First-principles data

formula, symmetry, method, R(450 nm) [%], R(550 nm) [%], R(633 nm) [%], R(650 nm) [%]
VZn, Cmme, r2SCAN, 57, 56, 53, 53